DFT results

r²SCAN predicts that ThONH [P21/m] has a total spin moment of 0.00 μB per formula unit.
r2SCAN+rVV10 predicts that Y₂SnSiTe₆ [Cmc2₁] has a total spin moment per formula unit of 0.00 μB.
r2SCAN+U+rVV10 gives Co(AsF6)2 [P-1] a total magnetic moment of 0.00 μB/formula unit.
GGA-PBEsol gives Fe₃NiB₂ [Fmm2] a total magnetic moment of 5.83 μB/formula unit.